At the r2SCAN meta-GGA level, Sc₃TiPt₁₂ (P4/mmm) shows a shear elastic modulus of 103 GPa, a Young's modulus of elasticity of 269 GPa, a Poisson's ratio σ of 0.30, a ρ_calc of 16.8 g/cm³, a bulk modulus of elasticity of 228 GPa and a universal elastic anisotropy index of 0.24. At the r2SCAN+U level, NiFe₂O₄ (diiron nickel tetraoxide) (Cm) shows a volume per atom of 10 Å3/atom. According to r2SCAN meta-GGA, LaNb₆Sn₅ (R3̄m) has a 5s-projected electron count per Sn site in the occupied bands of 1.3, a centroid of the occupied Sn 5s PDOS (E_F = 0) of -7.62 eV, a 5p-projected electron count per Sn site in the occupied bands of 2.8 and a centroid of the occupied Sn 5p PDOS (E_F = 0) of -2.64 eV. According to r2SCAN+rVV10, K₂PbPuCl₈ (Pmmm) has an energy above hull (E_hull) of 56 meV atom⁻¹, a cohesive energy (E_coh) of 3.60 eV/atom, a ρ_calc of 4.02 g/cm³ and an energy of formation including the spin-orbit interaction of -1.988 eV/atom. At the r2SCAN meta-GGA level, Y5In2Ge (I4/mcm) shows an Y-4d N(E_F) per eV per Y atom of 1.00, an In-5s N(E_F) per eV per In atom of 0.015, an In-5p N(E_F) per eV per In atom of 0.25, a Ge-4s N(E_F) per eV per Ge atom of 0.005 and a Ge-4p N(E_F) per eV per Ge atom of 0.074. According to r2SCAN meta-GGA, TaIr3 (P63/mmc) has a bulk modulus B of 351 GPa. At the r2SCAN meta-GGA level, Sr₂FeGa₃ (P6₃/mmc) shows a calculated energy gap of 0.0 eV. At the r2SCAN+rVV10 level, MnAuTe₂ (R3̄m) shows a net magnetic moment μ of 0.0 μB per atom.